At the RPBE level, a (114)-oriented tetragonal Zn2Ni5Si surface (space group I4/mmm) (remark: on (114), nearest to Ni) shows a dissociative adsorption barrier of gas-phase H2 (RPBE) of 0.08 eV.